Computed values

Q: What does rVV10 give for HfP2O6F2 (space group P-3m1)?
A: The B$_{0}$ is 39 GPa.

Q: What does r²SCAN give for NaO$_{2}$ (space group Pnnm, orthorhombic)?
A: The vibrational free energy at 50 K is 55 meV atom⁻¹, the vibrational free energy at 100 K is 52 meV atom⁻¹, the vibrational free energy at 200 K is 38 meV atom⁻¹, the vibrational free energy at 298 K is 13 meV atom⁻¹, the vibrational free energy at 600 K is -100 meV atom⁻¹ and the vibrational free energy at 1000 K is -305 meV atom⁻¹.

Task: estimate the HSE result for SnZnGe$_{2}$O$_{6}$ (space group R3, rhombohedral).
Answer: absorption edge at α = 10 μm⁻¹ 4.332 eV, reflectivity at 589 nm 10.55 %, optical constant n at 589 nm 1.962, optical extinction coefficient at a wavelength of 589 nm 0.000, optical constant n at 193 nm 2.076 and optical extinction coefficient at a wavelength of 193 nm 0.610

Q: What does GGA-PBEsol give for RbNaTeCl$_{6}$ (space group P312, trigonal) (uniaxially strained by -3.6% along [1$\bar{1}$00])?
A: The lowest q = 0 optical phonon frequency ν$_{opt}$ (minus sign if imaginary) is 18.04 1/cm, the average high-frequency dielectric constant is 2.903 and the long-wavelength index of refraction (isotropic average) is 1.704.